First-principles data

Compound, Symmetry, System, Functional, Remark, E_f [eV/atom], expt.
Zr2HS3Br3, "Cm, no. 8", -, r2SCAN+rVV10, -, -1.43, -
KNaBi2S4, C2/m, -, DFT-r2SCAN, -, -0.90, -
YScN2, "P3m1, no. 156", -, PET-OMAD-S (machine-learned potential), -, -1.79, -
CsSn, "Cmcm, no. 63", -, PET-OMAD-S (machine-learned potential), -, -0.25, -
Zr8P7, "P4332, no. 212", spin-unpolarized, DFT-r2SCAN, -, -1.44, -
NaEuTi2O6, R3, -, DFT-r2SCAN, -, -3.11, -
Ti3W3Al2, "R32, no. 155", -, DFT-PBE, doubtful: it includes the strain energy of another functional's geometry, -0.13, -
MgHg2, "I4/mmm, no. 139", -, DFT-r2SCAN, -, -0.13, "formation enthalpy -60.5 kJ/mol (298 K, Knudsen effusion mass spectrometry)"